DFT results

AlIn3N2As2 in Pm by PBEsol → unit cell volume 151.2 Å³, number of atoms in the cell 8, volume per atom 18.90 Å³
Na4MgZnSi2O8 in P1 by MACE-MPA-0 (machine-learned potential) → unit cell volume (16 atoms) 210.7 Å³, volume per atom 13.17 Å³
TiSnTaSe6 in P3m1 by r2SCAN+rVV10 → unit cell volume (9 atoms) 211.7 Å³
Cs2Y2(SeO5)(SeO4)2 in C2/c by r2SCAN → unit cell volume (80 atoms) 1467 Å³, volume per atom 18.34 Å³
NaAlPb2O6 in R3 by MACE-MPA-0 (machine-learned potential) → unit cell volume (hexagonal axes, 30 atoms) 384.4 Å³, volume per atom 12.81 Å³
HfTiAu2 in P4mm by PET-OMat-S (machine-learned potential) → unit cell volume 73.45 Å³, number of formula units Z 1
WSeS in Cm by PET-OMAD-S+D3(BJ) (machine-learned potential) → unit cell volume 318.9 Å³, number of formula units Z 6
Fe2Co in P-3m1 by MACE-MPA-0 (machine-learned potential) → unit cell volume (Z = 2) 70.38 Å³, volume per atom 11.73 Å³
BaCaZn2Al2 in P-3m1 by PET-OMAD-S (machine-learned potential) → unit cell volume 145.8 Å³, number of formula units Z 1
Na2GeO3 in C2/m by r2SCANh → unit cell volume (Z = 4) 247.0 Å³
Cu4SbAs in P4mm by PET-OMAD-S (machine-learned potential) → unit cell volume 88.81 Å³, number of formula units Z 1
InAu3Sn in Pmmn by r2SCAN → unit cell volume (Z = 2) 213.6 Å³
LiSr3CeMgCd4As7 in R3m by r2SCAN → unit cell volume (hexagonal axes, 51 atoms) 1298 Å³
V2Te3 in P-31c by PET-OMat-S (machine-learned potential) → unit cell volume 500.9 Å³, number of atoms in the cell 20
Li3VSe4 in Imm2 by MACE-MPA-0 (machine-learned potential) → unit cell volume 840.3 Å³, number of formula units Z 4
BaNi3Se4 in I-42m by r2SCAN → unit cell volume (Z = 2) 358.6 Å³, volume per atom 22.41 Å³
Y3LaO6 in R3 by PBE → unit cell volume (hexagonal axes) 460.7 Å³, number of formula units Z 3
ScBi3O6 in P21/c by r2SCAN+rVV10 → unit cell volume 289.4 Å³, number of formula units Z 2
SrAcGa3 in Cmcm by r2SCAN → unit cell volume 561.6 Å³, number of formula units Z 4
SnSiO4 in P21 by PBE → unit cell volume 201.0 Å³, number of atoms in the cell 12
In2AlAs2Sb in P3m1 by r2SCAN → unit cell volume (Z = 1) 172.4 Å³
HfTaV2Ge2 in P4mm by SCAN+rVV10 → unit cell volume 92.28 Å³, number of atoms in the cell 6
Cs2LiScBr6 in R-3m by r2SCAN+rVV10 → unit cell volume (hexagonal axes, 60 atoms) 1885 Å³, volume per atom 31.41 Å³
RuNiAl2 in Fm-3m by PBEsol → unit cell volume (Z = 4) 199.2 Å³, volume per atom 12.45 Å³